Computed values

According to r2SCAN+U, Ag3PuCl2F6 (space group C2/m) has a magnetic moment of 3.01 μB/formula unit.

At the r2SCAN level, GaTa3C (space group No. 63) shows a magnetic moment of 0.00 μB/formula unit.

According to r2SCAN+rVV10, Bi2K3 (space group No. 15) has a magnetic moment of 0.00 μB/formula unit.

At the r2SCAN+rVV10 level, Sc2CICl (space group No. 156) shows a magnetic moment of 0.00 μB/formula unit.

According to PBEsol, Sc3P (space group Cmcm) has a magnetic moment of 0.00 μB/formula unit.

According to r2SCAN, Co7Ge2Si2 (space group P3m1) (remark: another spin order may be lower) has a magnetic moment of 5.33 μB/formula unit.

According to r2SCAN, InRh5Mg4 (space group No. 123) has a magnetic moment of 0.00 μB/formula unit.

At the r2SCAN level, Hf4Sc6C8Sb (space group No. 10) shows a magnetic moment of 0.00 μB/formula unit.

According to PBEsol, Sc4Gd (space group No. 139) has a magnetic moment of 0.00 μB/formula unit.

According to r2SCAN, KCa4As3O12 (space group No. 15) has a magnetic moment of 0.00 μB/formula unit.

At the LDA level, Ni2CoFeB2 (space group No. 42) shows a magnetic moment of 2.78 μB/formula unit.

According to r2SCAN, Ti4Na3O9 (space group No. 12) has a magnetic moment of 0.00 μB/formula unit.

At the HSE06 level, Zn8Se7S (space group C2) shows a magnetic moment of 0.00 μB/formula unit.

At the HSE06+D3 level, Bi2Pb2Se5 (space group No. 164) shows a magnetic moment of 0.00 μB/formula unit.

At the HSE06+D3 level, GaInSeS2 (space group No. 164) shows a magnetic moment of 0.00 μB/formula unit.

At the r2SCAN level, HfSiO4 (space group I41/amd) shows a magnetic moment of 0.00 μB/formula unit.

According to r2SCAN+rVV10, Ga2Te2S (space group No. 9) has a magnetic moment of 0.00 μB/formula unit.

According to r2SCAN, Li4PtAg4Sn3 (space group P3m1) has a magnetic moment of 0.00 μB/formula unit.

According to r2SCAN+rVV10, Bi2O6S (space group No. 15) has a magnetic moment of 0.00 μB/formula unit.

At the r2SCAN level, Ni2FeP2O8 (space group No. 14) shows a magnetic moment of 0.00 μB/formula unit.

At the r2SCAN level, Ga2MgSiN4 (space group No. 31) shows a magnetic moment of 0.00 μB/formula unit.

According to PBE+U, Cu12Eu2P7 (space group No. 147) (remark: another spin order may be lower) has a magnetic moment of 13.71 μB/formula unit.

According to r2SCAN, Sn2CuCoHf2 (space group No. 156) has a magnetic moment of 0.00 μB/formula unit.

According to PBEsol, Hf3GeSi5 (space group No. 63) has a magnetic moment of 0.00 μB/formula unit.

At the r2SCAN+rVV10 level, Al4AsP3 (space group No. 186) shows a magnetic moment of 0.00 μB/formula unit.

At the r2SCAN level, TcReTi2 (space group No. 225) shows a magnetic moment of 0.00 μB/formula unit.

According to r2SCAN, ZnNiHf2 (space group No. 123) has a magnetic moment of 0.00 μB/formula unit.

According to HSE06, MnTiHfMg3N6 (space group No. 5) (remark: another spin order may be lower) has a magnetic moment of 3.0 μB/formula unit.

According to r2SCAN, AlZnSbTe (space group No. 160) has a magnetic moment of 0.00 μB/formula unit.

At the r2SCAN level, Ni2CaSrH6 (space group No. 123) shows a magnetic moment of 0.00 μB/formula unit.

At the r2SCAN+U level, Cu2LaO4 (space group No. 15) (remark: the magnetic order is undecided) shows a magnetic moment of 1.00 μB/formula unit.

According to PBEsol, AlAuFeTa (space group No. 216) (remark: not the ground state) has a magnetic moment of 1.44 μB/formula unit.